SrY3Zn2 in P4/mmm, on the lattice of SrCa3Zn2 by r²SCAN (remark: doubtful) => ħω_p,c 2.689 eV